First-principles data

r²SCAN+rVV10 run on rhombohedral ordered In0.5Al0.5As (space group R3m) finished: vibrational contribution to the free energy at 50 K = 35 meV atom⁻¹, vibrational contribution to the free energy at 100 K = 31 meV atom⁻¹, vibrational contribution to the free energy at 200 K = 12 meV atom⁻¹, vibrational contribution to the free energy at 298 K = -17 meV atom⁻¹, vibrational contribution to the free energy at 600 K = -147 meV atom⁻¹, vibrational contribution to the free energy at 1000 K = -379 meV atom⁻¹